First-principles data

SnGeSe2 (Pmc21) by r2SCAN and r2SCAN+rVV10 → frequency of the highest polar LO mode 222 1/cm
Gd3O6Sc (R-3, rhombohedral) by DFT-PBEsol → frequency of the highest polar LO mode 606 1/cm
Cr4Cu2MgS8 (R-3m, rhombohedral) by r2SCAN and HSE06 → frequency of the highest polar LO mode 420 1/cm
FePdSb2Zr2 (I-42d, tetragonal) by DFT (r2SCAN) → frequency of the highest polar LO mode 288 1/cm
Ga2Se3 (I41md, tetragonal) by r2SCAN and r2SCAN+rVV10 → frequency of the highest polar LO mode 315 1/cm
Mo2O8ScTl (P-3m1, trigonal) by DFT (r2SCAN) → frequency of the highest polar LO mode 972 1/cm
AgInCr4Se8 (F-43m) by r2SCAN and HSE06 → frequency of the highest polar LO mode 285 1/cm
Li4Nb3O12Ta (R3, rhombohedral) by DFT (r2SCAN) → frequency of the highest polar LO mode 898 1/cm
Ba2Cu2O3 (C2/m, monoclinic) by DFT (r2SCAN) → frequency of the highest polar LO mode 802 1/cm
CuMgO2 (P21/m, monoclinic) by r2SCAN and HSE06 → frequency of the highest polar LO mode 717 1/cm
AlGa3Se4 (P63mc, hexagonal) by r2SCAN and r2SCAN+rVV10 → frequency of the highest polar LO mode 418 1/cm
CuIn3Se5 (P1, triclinic) by r2SCAN and r2SCAN+rVV10 → frequency of the highest polar LO mode 241 1/cm
Ba2CoGe2O7 (P-421m) by r2SCAN+U and HSE06 → frequency of the highest polar LO mode 848 1/cm
F6Rb2Rh (P-3m1, trigonal) by r2SCAN and HSE06 → frequency of the highest polar LO mode 631 1/cm
ZnGe2F6 (C2/c) by r2SCAN and r2SCAN+rVV10 → frequency of the highest polar LO mode 630 1/cm
huntite-type B4Fe3GdO12 by r2SCAN+U and HSE06 → frequency of the highest polar LO mode 1426 1/cm
anticotunnite Li2O by DFT (r2SCAN) → frequency of the highest polar LO mode 747 1/cm
BaCr2S4 (Pmmn, orthorhombic) by r2SCAN and HSE06 → frequency of the highest polar LO mode 374 1/cm
CdHg2S3 (Cc, monoclinic) by r2SCAN and r2SCAN+rVV10 → frequency of the highest polar LO mode 296 1/cm